DFT results

* tetragonal Sr3GeO5 (space group I4cm, No. 108): an independent-particle absorption spectrum (r2SCAN, shifted to HSE06's gap) calculated height of the onset of absorption above the band gap 0.25 eV, birefringence at 589 nm 0.018, refractive index at 589 nm 1.83